{"compound": "Ta3VRu4", "space_group": "Pmmm", "method": "DFT (r2SCAN)", "unit cell volume (Z = 1) [Å³]": 122.6}
{"compound": "La2Mg", "space_group": "P4/mmm", "method": "r2SCAN+D3(BJ)", "unit cell volume [Å³]": 195.6, "number of atoms in the cell": 6}
{"compound": "Cd4Bi2O", "space_group": "I4/mmm", "method": "SevenNet-0 (machine-learned potential)", "remark": "doubtful: it relaxed to a cell whose proportions differ from the given one's by over 8%", "unit cell volume [Å³]": 344.0, "number of formula units Z": 2}
{"compound": "Sr4SeS3", "space_group": "Pm-3m", "method": "DFT-PBEsol", "unit cell volume [Å³]": 220.0, "number of atoms in the cell": 8}
{"compound": "NbTa2C3", "space_group": "Immm", "method": "DFT-PBEsol", "unit cell volume (Z = 2) [Å³]": 131.6}
{"compound": "Eu6ClF13", "space_group": "P3", "method": "DFT (r2SCAN)", "unit cell volume [Å³]": 327.4, "number of formula units Z": 1}
{"compound": "KO4I", "space_group": "I41/a", "method": "DFT-PBE", "unit cell volume (Z = 4) [Å³]": 446.1}
{"compound": "MgHf3ZrZn", "space_group": "I4/mmm", "method": "PET-OMat-S (machine-learned potential)", "unit cell volume [Å³]": 516.9, "number of atoms in the cell": 24}
{"compound": "ordered Si0.5Ge0.5", "space_group": "P-3m1", "method": "DFT (r2SCAN)", "unit cell volume (4 atoms) [Å³]": 85.39}
{"compound": "CrOCl", "space_group": "Pmmn", "method": "B3LYP", "remark": "it relaxed far from the starting structure", "unit cell volume [Å³]": 147.0, "number of formula units Z": 2}
{"compound": "Ge2Te3", "space_group": "P-3", "method": "r2SCAN+rVV10", "unit cell volume (40 atoms) [Å³]": 1428, "volume per atom [Å³]": 35.69}
{"compound": "Al3Au2Si5", "space_group": "P21/m", "method": "DFT (r2SCAN)", "unit cell volume (80 atoms) [Å³]": 1545, "volume per atom [Å³]": 19.31}
{"compound": "Co4NbTi", "space_group": "F-43m", "method": "DFT-PBEsol", "unit cell volume [Å³]": 286.2, "number of atoms in the cell": 24}
{"compound": "ZnMgCa2", "space_group": "Cmcm", "method": "DFT (r2SCAN)", "unit cell volume [Å³]": 446.9, "number of formula units Z": 4, "volume per atom [Å³]": 27.93}
{"compound": "CaP2O6", "space_group": "Cc", "method": "DFT (r2SCAN)", "unit cell volume [Å³]": 1846, "number of formula units Z": 16}
{"compound": "Ba2TiPbO6", "space_group": "Amm2", "method": "SevenNet-l3i5 (machine-learned potential)", "unit cell volume (20 atoms) [Å³]": 305.3}
{"compound": "BiAg2GaS4", "space_group": "I-4", "method": "hybrid DFT (HSE06)", "unit cell volume (16 atoms) [Å³]": 400.3}
{"compound": "TiGe2", "space_group": "Cmcm", "method": "DFT (r2SCAN)", "unit cell volume [Å³]": 192.8, "number of atoms in the cell": 12, "volume per atom [Å³]": 16.07}
{"compound": "Zn2GaAl3O8", "space_group": "R-3m", "method": "DFT (r2SCAN)", "unit cell volume (hexagonal axes) [Å³]": 404.9, "number of formula units Z": 3, "volume per atom [Å³]": 9.640}
{"compound": "MnSr2TeO6", "space_group": "I4/m", "method": "DFT (r2SCAN)", "remark": "not the ground state", "unit cell volume (20 atoms) [Å³]": 259.2}
{"compound": "SnGe", "space_group": "P63/mmc", "method": "GFN1-xTB (tight binding)", "remark": "doubtful: it relaxed to a cell whose proportions differ from the given one's by over 8%", "unit cell volume [Å³]": 85.56, "number of atoms in the cell": 4}
{"compound": "VP2", "space_group": "C2/m", "method": "DFT (r2SCAN)", "unit cell volume (Z = 4) [Å³]": 163.4}
{"compound": "Ga2Te3", "space_group": "Cc", "method": "r2SCAN+rVV10", "unit cell volume (20 atoms) [Å³]": 623.4, "volume per atom [Å³]": 31.17}
{"compound": "VWHf2O8", "space_group": "Cmmm", "method": "DFT-PBEsol", "unit cell volume (24 atoms) [Å³]": 280.7, "volume per atom [Å³]": 11.70}